monoclinic IrV9 (No. 12) / r2SCAN meta-GGA / calculated band gap 0.00 eV
tetragonal CaLi2O4Ti (No. 121) / r2SCAN meta-GGA / calculated band gap 4.98 eV
orthorhombic CoMo2Pt (No. 47) / r2SCAN meta-GGA / calculated band gap 0.00 eV
hexagonal NbRuSi (No. 187), (10-10) biaxial strain, ε_∥ = +3%, ε_⊥ = 0 / GGA-PBEsol / calculated band gap 0.00 eV; vs observed: unstrained NbRuSi (TiFeSi type, oI36, Ima2): band gap = 0 eV (a metal, no gap)